Computed values

At the DFT (r2SCAN) level, RbMgBO$_3$ (P2$_1$3) shows a net magnetic moment of 0.00 μB per formula unit.
According to DFT (r2SCAN), Rb$_2$MoO$_3$(SeO$_3$) (R3m) has a net magnetic moment of 0.00 μB/formula unit.
According to r²SCAN+rVV10, rosiaite-type SrSb$_2$O$_6$ has a total spin moment of 0.00 μB/formula unit.
According to WC, MnPd10 (C2/m) has a magnetic moment of 5.13 μB/formula unit.
At the DFT (PBE) level, Rb$_5$FeP$_2$ (P6$_3$/mmc) (remark: another spin order may be lower) shows a net magnetic moment per formula unit of 3.17 μB.
According to DFT (r2SCAN), ScAlO3 (Pbca) has a net moment per formula unit of 0.00 μB.
According to DFT (r2SCAN), Mn2CoRh (Immm) has a magnetic moment of 0.00 μB/formula unit.
At the HSE12s level, TiV$_7$O$_{16}$ (P1) (remark: another spin order may be lower) shows a net magnetic moment per formula unit of 7.00 μB.
According to hybrid DFT (HSE06), Co$_2$InAg$_3$Cu$_4$ (Amm2) (remark: another spin order may be lower) has a net moment of 3.63 μB/formula unit.
According to DFT (r2SCAN), CaAu$_2$In (P6$_3$/mmc) has a net magnetic moment of 0.00 μB/formula unit.
According to DFT (r2SCAN), huntite-type YFe3(BO3)4 (R32) has a net moment of 0.00 μB per formula unit.
At the DFT (r2SCAN) level, BaSr$_5$As$_3$ (P-1) (remark: the magnetic order is undecided) shows a net magnetic moment of 0.64 μB per formula unit.
At the rVV10 level, MnPd$_2$O$_6$ (P-31m) shows a magnetic moment per formula unit of 3.00 μB.
At the DFT (PBE) level, TiNbCo$_2$ (P4/mmm) shows a total magnetic moment per formula unit of 2.50 μB.
According to DFT (r2SCAN), Zr$_4$CuP (I422) has a total magnetic moment of 0.00 μB/formula unit.
According to DFT (r2SCAN), Mn$_8$Si$_2$B$_3$ (Pmmn) has a magnetic moment of 0.00 μB per formula unit.
According to DFT (r2SCAN), Na$_7$EuBe$_8$SiO$_4$(AsO$_4$)$_7$ (P1) (remark: the magnetic order is undecided) has a total magnetic moment of 7.00 μB/formula unit.
At the hybrid DFT (HSE06) level, trigonal AlCoO6Sr (P-31c) (remark: another spin order may be lower) shows a total magnetic moment of 4.00 μB per formula unit.
At the DFT (PBE) level, La2ZnMoO6 (R-3) (remark: another spin order may be lower) shows a net magnetic moment of 2.0 μB/formula unit.
According to DFT (r2SCAN), ThPd2 (I4/mmm) has a net magnetic moment per formula unit of 0.00 μB.
According to DFT (r2SCAN), YRh$_2$Si$_2$ (I4/mmm) has a net magnetic moment per formula unit of 0.00 μB.
According to BEEF-vdW, Ta2VCu (P42/mmc) (remark: another spin order may be lower) has a net moment per formula unit of 0.84 μB.
According to r²SCAN+U, VMo(BO$_3$)$_2$ (R-3) has a magnetic moment of 5.0 μB/formula unit.
At the r²SCAN+rVV10 level, NaSr$_2$Nb$_3$Ru$_8$Sn$_5$ (P4/mmm) shows a total magnetic moment of 0.00 μB per formula unit.
According to DFT (PBEsol), Ta$_2$MnFe$_7$Cd$_2$ (Pm) (remark: another spin order may be lower) has a total spin moment of 11.34 μB per formula unit.
At the DFT (PBEsol) level, K$_2$EuSiSe$_5$ (P2$_1$/c) (remark: in its own antiferromagnetic order) shows a magnetic moment of 0.00 μB/formula unit.
At the DFT (PBE) level, CeTe$_2$ (P4/nmm) shows a magnetic moment of 0.00 μB per formula unit.
At the DFT (r2SCAN) level, Ba$_3$Sr$_2$Ca$_2$ (C2/m) shows a net magnetic moment of 0.00 μB/formula unit.
At the r²SCAN+U level, cubic CeF6NaTl2 (Fm-3m) (remark: the magnetic order is undecided) shows a net moment per formula unit of 1.0 μB.
According to DFT (PBE), Li6OS2 (P-3m1) has a total spin moment of 0.00 μB/formula unit.
At the DFT (r2SCAN) level, MnScN (P4/nmm) shows a magnetic moment of 0.04 μB/formula unit.
At the PW91 level, ScMn$_5$Sn$_2$C$_2$ (I4/mmm) (remark: another spin order may be lower) shows a magnetic moment of 15.64 μB per formula unit.